Simulation summary

PtLa₂BaO₅ (space group P4/mbm), vacancy on the Ba sublattice (V_Ba), under the most favorable growth conditions for the defect / r2SCAN with HSE06 band edges (remark: further charges may be stable) / defect formation energy with EF halfway between the VBM and CBM: -0.34 eV
Cr4Ni15Ga (space group P4/mmm) / r2SCAN meta-GGA / mean atomic volume: 11.0 Å³/atom
Al₂CuAgTe₄ (space group I4̄2m) / r2SCAN and r2SCAN+rVV10 / ωLO,max: 356 cm⁻¹
Mo₂SiAs (space group P6̄m2), (101̄1) surface / r2SCAN meta-GGA / surface energy per unit area: 2.03 J m-2
CoMoY₂Si₂C (space group Cm) / r2SCAN meta-GGA / E_f: -0.63 eV per atom
a-Zn₀.₅₁Ga₀.₄₉O₁.₂₄₅ / r2SCAN+rVV10 (remark: a learned potential made the glass; this method failed its lab check; its conductivities tend to be low) / Allen–Feldman thermal conductivity κAF at T = 100 K: 0.477 W m⁻¹ K⁻¹ / Allen–Feldman thermal conductivity κAF at T = 150 K: 0.611 W m⁻¹ K⁻¹ / Allen–Feldman thermal conductivity κAF at T = 200 K: 0.698 W m⁻¹ K⁻¹ / Allen–Feldman thermal conductivity κAF at T = 250 K: 0.758 W m⁻¹ K⁻¹ / Allen–Feldman thermal conductivity κAF at T = 400 K: 0.850 W m⁻¹ K⁻¹ / Allen–Feldman thermal conductivity κAF at T = 500 K: 0.877 W m⁻¹ K⁻¹
CBr₃F (space group Pnma) / HSE06 hybrid DFT / calculated smallest direct band-gap energy Eg,dir: 4.64 eV / calculated Eg (with SOC): 4.61 eV
BiHfMg₁₄ (space group P6̄m2) / r2SCAN meta-GGA / spectral width of the hyperbolic regime: 0.00 eV / absorptive part ε2 of the interband dielectric function averaged from 800 to 2500 nm: 70
VZnSrF₆ (space group P312), at 300 kelvin / r2SCAN+U / lattice thermal conductivity κL in the a direction: 3.4 W m⁻¹ K⁻¹ / lattice contribution to the b-axis thermal conductivity: 3.4 W m⁻¹ K⁻¹ / lattice thermal conductivity κl in the c direction: 3.0 W m⁻¹ K⁻¹
As₂TeSe₂ (space group R3̄m) / r2SCAN+rVV10 / Vzz(Se): -7.87 ×10²¹ V/m² / EFG asymmetry parameter η at the Se site: 0.00
CuAsS (space group P3̄m1), using the CuAsSe cell parameters / PET-OMat-S (machine-learned potential) / lowest optical phonon frequency at Γ (imaginary shown as negative): 55.48 cm⁻¹
Zr₂BrCl₃ (space group P6̄m2) / r2SCAN+rVV10 / energy offset between the first and second valence bands: 0.36 eV
Al₆AuRu₅ (space group Immm) / r2SCAN meta-GGA / nearest-neighbour bond length d(Ru–Al): 2.53 angstrom / nearest-neighbour bond length d(Au–Al): 2.69 angstrom
Pt₇HgBa₁₆O₂₄ (space group Amm2), (021) surface / r2SCAN meta-GGA (remark: may be polar) / surface energy per unit area: 0.71 J m-2
MnSr₃N₃ (space group P6₃/m) / HSE06 hybrid DFT / calculated bandgap: 0.00 eV
Co2Al5 (space group P63/mmc), (0001) surface, ending in half a plane of Al over 3 Al / r2SCAN meta-GGA / vacuum work function: 3.74 eV